Computed values

cuprite Cu2O, Cl dopant on an O site paired with a H interstitial; HSE06 (remark: the host may rearrange around Cl_O(-1); the host may rearrange around H_i(-1)); binding energy (positive if they attract) (Fermi level at the conduction band's bottom) 0.72 eV
zinc-blende SiGe (F-43m), C on Si's site next to a vacancy of Si, an ordered alloy; HSE06 (remark: C_Si–v_Si(-2) can rearrange into a lower defect; C_Si–v_Si can rearrange into a lower defect; C_Si(0) can rearrange into a lower defect); binding energy (positive if they attract) (C_Si(0) + v_Si(-2) → C_Si–v_Si(-2)) 0.23 eV
zinc blende GaAs (#216), Cu dopant on a Ga site paired with an In dopant on a Ga site; r2SCAN; binding energy (positive if they attract) (Cu_Ga(0) + In_Ga(0) → Cu_Ga–In_Ga(0)) 0.03 eV; binding energy (positive if they attract) (Cu_Ga(-1) + In_Ga(0) → Cu_Ga–In_Ga(-1)) 0.05 eV; binding energy (positive if they attract) (Cu_Ga(-2) + In_Ga(0) → Cu_Ga–In_Ga(-2)) 0.01 eV
wurtzite GaN (#186), Be dopant on a Ga site paired with a F dopant on a N site; r2SCAN; binding energy (positive if they attract) (Be_Ga(-1) + F_N(+2) → Be_Ga–F_N(+1)) 1.74 eV; binding energy (positive if they attract) (Be_Ga(-1) + F_N(0) → Be_Ga–F_N(-1)) 0.98 eV
HfSiO4 (I41/amd), P on Si's site next to a vacancy of Si; HSE06 (remark: P_Si–v_Si(-3) may not be converged; P_Si–v_Si can rearrange into a lower defect; v_Si(-4) may not be converged; v_Si can rearrange into a lower defect); binding energy (positive if they attract) (P_Si(+1) + v_Si(-4) → P_Si–v_Si(-3)) 0.94 eV
baddeleyite (ZrO2), Ga dopant on a Zr site paired with a La dopant on a Zr site; r2SCAN; binding energy (positive if they attract) (Ga_Zr(-1) + La_Zr(-1) → Ga_Zr–La_Zr(-2)) 0.33 eV
4H-SiC (#186), P dopant on a C site paired with a H interstitial; r2SCAN; binding energy (positive if they attract) (P_C(+1) + H_i(+1) → P_C–H_i(+2)) -0.32 eV; binding energy (positive if they attract) (P_C(+1) + H_i(-1) → P_C–H_i(0)) 0.91 eV
alpha-Al2O3 (R-3c), Mg on Al's site next to a vacancy of Al; r2SCAN (remark: Mg_Al–v_Al can rearrange into a lower defect; v_Al can rearrange into a lower defect); binding energy (positive if they attract) (Mg_Al(-1) + v_Al(0) → Mg_Al–v_Al(-1)) 0.10 eV; binding energy (positive if they attract) (Mg_Al(-1) + v_Al(-1) → Mg_Al–v_Al(-2)) -0.18 eV; binding energy (positive if they attract) (Mg_Al(-1) + v_Al(-2) → Mg_Al–v_Al(-3)) -0.42 eV
zinc-blende ZnS (F-43m), vacancy of S next to a vacancy of Zn; HSE06 (remark: the host may rearrange around v_S–v_Zn(+2); the host may rearrange around v_Zn(+1)); binding energy (positive if they attract) (Fermi level at the valence band's top) 0.98 eV
ordered Hf0.5Zr0.5O2 (#7), Ga dopant on a Hf site paired with a La dopant on a Zr site, ordered alloy; HSE06 (remark: some electrons of Ga_Hf–La_Zr(-4) may be the host's own; the host may rearrange around Ga_Hf–La_Zr(-4); some electrons of Ga_Hf(-3) may be the host's own; the host may rearrange around Ga_Hf(-3)); binding energy (positive if they attract) (Ga_Hf(-3) + La_Zr(-1) → Ga_Hf–La_Zr(-4)) -0.22 eV
bixbyite In2O3 (Ia-3), Mg on In's site next to Mg on In's site; HSE06 (remark: the host may rearrange around Mg_In–Mg_In(+1); the host may rearrange around Mg_In(+1)); binding energy (positive if they attract) (Mg_In(0) + Mg_In(+1) → Mg_In–Mg_In(+1)) 1.48 eV
hexagonal GeO2, F dopant on an O site paired with an O vacancy; r2SCAN; binding energy (positive if they attract) (F_O(+1) + v_O(0) → F_O–v_O(+1)) 0.35 eV; binding energy (positive if they attract) (F_O(-1) + v_O(0) → F_O–v_O(-1)) 0.55 eV